compound  space group  functional  result
Cu2CrS4  I-42m  r2SCAN+rVV10  root-mean-square displacement of Cu along one axis at 0 K 0.049 angstrom; root-mean-square displacement of Cr along one axis at 0 K 0.040 angstrom; root-mean-square displacement of S along one axis at 0 K 0.053 angstrom
Li2O3Ta  C2/m  r2SCAN meta-GGA  root-mean-square displacement of Li along one axis at 0 K 0.096 angstrom; root-mean-square displacement of Ta along one axis at 0 K 0.027 angstrom; root-mean-square displacement of O along one axis at 0 K 0.054 angstrom
YZn3N3  P63/mmc  r2SCAN meta-GGA  root-mean-square displacement of Y along one axis at 0 K 0.034 angstrom; root-mean-square displacement of Zn along one axis at 0 K 0.043 angstrom; root-mean-square displacement of N along one axis at 0 K 0.054 angstrom
Ba2CaCuF14Mn2  C2/c  r2SCAN+U  root-mean-square displacement of Ba along one axis at 0 K 0.039 angstrom; root-mean-square displacement of Ca along one axis at 0 K 0.048 angstrom; root-mean-square displacement of Cu along one axis at 0 K 0.043 angstrom; root-mean-square displacement of Mn along one axis at 0 K 0.041 angstrom; root-mean-square displacement of F along one axis at 0 K 0.066 angstrom
InO4V  Pnc2  r2SCAN meta-GGA  root-mean-square displacement of In along one axis at 0 K 0.033 angstrom; root-mean-square displacement of V along one axis at 0 K 0.038 angstrom; root-mean-square displacement of O along one axis at 0 K 0.056 angstrom
O5V3  P-1  r2SCAN+U  root-mean-square displacement of V along one axis at 0 K 0.037 angstrom; root-mean-square displacement of O along one axis at 0 K 0.053 angstrom
CaMnSn  P4/nmm  r2SCAN meta-GGA  root-mean-square displacement of Ca along one axis at 0 K 0.054 angstrom; root-mean-square displacement of Mn along one axis at 0 K 0.048 angstrom; root-mean-square displacement of Sn along one axis at 0 K 0.039 angstrom
BBaCuNdO5  P4bm  r2SCAN meta-GGA  root-mean-square displacement of Ba along one axis at 0 K 0.037 angstrom; root-mean-square displacement of Nd along one axis at 0 K 0.031 angstrom; root-mean-square displacement of Cu along one axis at 0 K 0.039 angstrom; root-mean-square displacement of B along one axis at 0 K 0.053 angstrom; root-mean-square displacement of O along one axis at 0 K 0.060 angstrom
Ca3MoO6  R-3  r2SCAN meta-GGA  root-mean-square displacement of Ca along one axis at 0 K 0.046 angstrom; root-mean-square displacement of Mo along one axis at 0 K 0.032 angstrom; root-mean-square displacement of O along one axis at 0 K 0.057 angstrom
FeO6SbSn  P42nm  r2SCAN+U  root-mean-square displacement of Fe along one axis at 0 K 0.038 angstrom; root-mean-square displacement of Sn along one axis at 0 K 0.029 angstrom; root-mean-square displacement of Sb along one axis at 0 K 0.028 angstrom; root-mean-square displacement of O along one axis at 0 K 0.053 angstrom
BeHg3Te4  P-43m  r2SCAN+rVV10  root-mean-square displacement of Hg along one axis at 0 K 0.047 angstrom; root-mean-square displacement of Be along one axis at 0 K 0.076 angstrom; root-mean-square displacement of Te along one axis at 0 K 0.041 angstrom
MoOCl3  P21/c  r2SCAN+U+rVV10  root-mean-square displacement of Mo along one axis at 0 K 0.044 angstrom; root-mean-square displacement of O along one axis at 0 K 0.077 angstrom; root-mean-square displacement of Cl along one axis at 0 K 0.062 angstrom
S2SiSr2Te2  P21/m  r2SCAN+rVV10  root-mean-square displacement of Sr along one axis at 0 K 0.048 angstrom; root-mean-square displacement of Si along one axis at 0 K 0.050 angstrom; root-mean-square displacement of Te along one axis at 0 K 0.044 angstrom; root-mean-square displacement of S along one axis at 0 K 0.054 angstrom
Bi2Se2Te  R3m  r2SCAN+rVV10  root-mean-square displacement of Bi along one axis at 0 K 0.038 angstrom; root-mean-square displacement of Te along one axis at 0 K 0.041 angstrom; root-mean-square displacement of Se along one axis at 0 K 0.046 angstrom
O3-NaO2Sc  -  r2SCAN meta-GGA  root-mean-square displacement of Na along one axis at 0 K 0.060 angstrom; root-mean-square displacement of Sc along one axis at 0 K 0.040 angstrom; root-mean-square displacement of O along one axis at 0 K 0.053 angstrom
LaAgO3  Pbcm  r2SCAN meta-GGA  root-mean-square displacement of Ag along one axis at 0 K 0.034 angstrom; root-mean-square displacement of La along one axis at 0 K 0.033 angstrom; root-mean-square displacement of O along one axis at 0 K 0.058 angstrom